First-principles data

## Ta4AgS8 [P6_3/mmc]
r2SCAN results
theoretical density: 6.96 g/cm^3
energy relative to competing phases: -11 meV atom⁻¹
cohesive energy per atom: 5.61 eV/atom
electronic DOS g(EF): 0.40 per eV per atom

## Mg3NiPd2Ga3 [P-62m]
r2SCAN results
occupation n_4p per Ga atom: 2.6
occupied Ga 4p band centre relative to EF: -3.24 eV